compound, space group, functional, result
Ba₃Sc₂MoO₉, P3̄m1, DFT (r2SCAN), average Bader charge of Ba 1.59 e; average Bader charge of Sc 2.07 e; average Bader charge of Mo 2.85 e; average Bader charge of O -1.31 e
Ba6Bi2PSe, P21/c, r2SCAN+rVV10, average Bader charge of Ba 1.22 e; average Bader charge of Bi -1.94 e; average Bader charge of P -1.94 e; average Bader charge of Se -1.52 e
Sc3MnIn3Ge2, P-62m, DFT (r2SCAN), average Bader charge of Sc 1.48 e; average Bader charge of Mn -0.36 e; average Bader charge of In -0.35 e; average Bader charge of Ge -1.53 e
ZnMoF5, C2/c, r2SCAN+U, average Bader charge of Zn 1.55 e; average Bader charge of Mo 2.21 e; average Bader charge of F -0.75 e
Fe₅Co₃, Immm, DFT (r2SCAN), average Bader charge of Fe 0.16 e; average Bader charge of Co -0.26 e
AuRh(SO4)2, C2/m, DFT (r2SCAN), average Bader charge of Au 0.70 e; average Bader charge of Rh 1.59 e; average Bader charge of S 4.07 e; average Bader charge of O -1.30 e
YbRh₃C, Pm3̄m, DFT (r2SCAN), average Bader charge of Yb 1.52 e; average Bader charge of Rh -0.24 e; average Bader charge of C -0.79 e
Sc₁₂AgIn₃, P4/mmm, DFT (r2SCAN), average Bader charge of Sc 0.88 e; average Bader charge of Ag -2.64 e; average Bader charge of In -2.44 e
Ba5SiAt4, I4/m, r2SCAN+rVV10, average Bader charge of Ba 1.20 e; average Bader charge of Si -2.27 e; average Bader charge of At -0.93 e
Ti₅NiZn₄, P4/mmm, DFT (r2SCAN), average Bader charge of Ti 1.05 e; average Bader charge of Ni -1.30 e; average Bader charge of Zn -0.99 e
LaIrO₅, P1̄, DFT (r2SCAN), average Bader charge of La 2.25 e; average Bader charge of Ir 2.46 e; average Bader charge of O -0.94 e
tetragonal Nb₅Ge₃, -, DFT (r2SCAN), average Bader charge of Nb 0.73 e; average Bader charge of Ge -1.22 e
La₃PdPt₂, R3̄c, DFT (r2SCAN), average Bader charge of La 1.44 e; average Bader charge of Pd -1.15 e; average Bader charge of Pt -1.58 e
BaSn₃, R3̄m, DFT (r2SCAN), average Bader charge of Ba 1.20 e; average Bader charge of Sn -0.40 e
SrGa4, I4/mmm, DFT (r2SCAN), average Bader charge of Sr 1.38 e; average Bader charge of Ga -0.34 e
Sc₂AlB₆, P6/mmm, DFT (r2SCAN), average Bader charge of Sc 1.56 e; average Bader charge of Al 2.26 e; average Bader charge of B -0.90 e
La₂GaSi₂, Immm, DFT (r2SCAN), average Bader charge of La 1.31 e; average Bader charge of Ga -0.47 e; average Bader charge of Si -1.07 e
C₁₀H₁₁FeN₄O₃S, P1̄, r2SCAN+rVV10, average Bader charge of Fe 1.24 e; average Bader charge of C 0.25 e; average Bader charge of O -0.70 e; average Bader charge of N -0.65 e; average Bader charge of H 0.11 e; average Bader charge of S -0.17 e
La5Ga3, I4/mcm, DFT (r2SCAN), average Bader charge of La 0.99 e; average Bader charge of Ga -1.64 e
AuSe₂, P2₁/m, DFT (r2SCAN), average Bader charge of Au 0.11 e; average Bader charge of Se -0.06 e
Sc₇BBr₁₂, R3̄, r2SCAN+rVV10, average Bader charge of Sc 1.63 e; average Bader charge of B -2.58 e; average Bader charge of Br -0.74 e
Fe₃Ni₃P₂, C2, DFT (r2SCAN), average Bader charge of Fe 0.43 e; average Bader charge of Ni 0.03 e; average Bader charge of P -0.69 e
La₄SiSbSe₂, P2/m, r2SCAN+rVV10, average Bader charge of La 1.59 e; average Bader charge of Si -1.89 e; average Bader charge of Sb -1.64 e; average Bader charge of Se -1.41 e
YTiAsO, P4/nmm, DFT (r2SCAN), average Bader charge of Y 2.12 e; average Bader charge of Ti 1.10 e; average Bader charge of As -1.79 e; average Bader charge of O -1.44 e